First-principles data

crystal & space group & system & functional & result \\
\hline
RbAu & Pm-3m & carriers: holes & PBEsol, with HSE06's band energies & full-matrix-element hole mobility along the axis where it is largest 280 cm²/Vs; product of the hole mobility and the 3/2 power of the relative DOS effective mass 16 cm²/Vs; τ_m (holes) 25 fs; magnitude of the thermoelectric power α for hole doping of 10¹⁸ cm⁻³ within that model 260 μV/K; acoustic scattering fraction of the p-type resistivity ρ_ac/ρ (nearest 5%) 0.00 %; HSE06 valence-band density-of-states mass 0.15 m_e \\
tetragonal AgCu₂TaTe₄ & P4̄2m & carriers: holes & PBEsol, with HSE06's band energies & full-matrix-element hole mobility along the axis where it is largest 620 cm²/Vs; in-plane hole mobility (ab plane of a tetragonal, trigonal or hexagonal crystal) 410 cm²/Vs; hole mobility μ_h along the tetragonal, trigonal or hexagonal c axis 620 cm²/Vs; product of the hole mobility and the 3/2 power of the relative DOS effective mass 150 cm²/Vs; τ_m (holes) 130 fs; magnitude of the thermoelectric power α for hole doping of 10¹⁸ cm⁻³ within that model 380 μV/K \\